formula & space group & functional & remark & result \\
\hline
cubic Laves phase EuIr2 & - & DFT (PBEsol) & - & unit-cell volume (24 atoms) 430.3 Å³ \\
C15 Zn2Zr & - & DFT (PBE) & - & volume of the unit cell 399.0 Å³; number of formula units Z 8 \\
orthorhombic Bi24O41Ta2 & P222, No. 16 & DFT (r2SCAN) & - & cell volume 1106 Å³; number of formula units Z 1; volume per atom 16.51 Å³ \\
TaSi7C2Ge6 & Imm2 & hybrid DFT (HSE06) & - & unit-cell volume 596.9 Å³; number of atoms in the cell 32 \\
monoclinic IrLa3Sn3 & C2/m, No. 12 & DFT (r2SCAN) & - & cell volume V 803.0 Å³; number of atoms in the cell 28; volume per atom 28.68 Å³ \\
trigonal Ga7P8Y & P3m1, No. 156 & DFT (r2SCAN) & - & unit cell volume 347.4 Å³; number of formula units Z 1; volume per atom 21.71 Å³ \\
rhombohedral GaNaSe2 & R-3m, No. 166 & PET-OMAD-S (machine-learned potential) & - & unit cell volume (hexagonal axes, 12 atoms) 257.1 Å³ \\
monoclinic Al3Cu2 & C2/m, No. 12 & EAM (force field) & doubtful: it relaxed to a cell whose proportions differ from the given one's by over 8% & volume of the unit cell (10 atoms) 149.3 Å³ \\
α-LiFeO2-type lithium indate & - & PET-OMAD-S (machine-learned potential) & - & conventional cell volume (Z = 4) 175.2 Å³ \\
KTiO(AsO4) & Pna21 & hybrid DFT (HSE06) & - & volume of the unit cell (Z = 8) 935.7 Å³ \\
monoclinic AsLiSSe & Cm, No. 8 & DFT (PBEsol) & - & unit-cell volume (Z = 2) 157.2 Å³ \\
rhombohedral Al2MoW4 & R-3m, No. 166 & PET-OMat-S (machine-learned potential) & - & unit cell volume (hexagonal axes) 332.9 Å³; number of formula units Z 3 \\